| formula | space group | theory | cV(298 K) [kJ/(kg K)] |
|---|---|---|---|
| Ba₂Sr₂As₂O | I4/mmm | r2SCAN+rVV10 | 0.271 |
| reedmergnerite (NaSi₃BO₈) | - | r2SCAN | 0.782 |
| cristobalite-type boron phosphate | I-4 | r2SCAN | 0.727 |
| Gd₃WO₆(BO₃) | P6₃ | r2SCAN | 0.314 |
| MgZnO₂ | P3m1 | r2SCAN | 0.638 |
| Y₂BeO₄ | Pnma | r2SCAN | 0.506 |
| Cs2MnTe2 | Ibam | r2SCAN+rVV10 | 0.212 |
| BaZn2O3 | Immm | r2SCAN | 0.408 |
| RbFe₂S₃ | Cmcm | r2SCAN | 0.463 |
| MgMnTe₂ | P-4m2 | r2SCAN+rVV10 | 0.283 |
| MnAl2Se2S2 | C2 | r2SCAN | 0.466 |
| Ba4SrS5 | Immm | r2SCAN+rVV10 | 0.300 |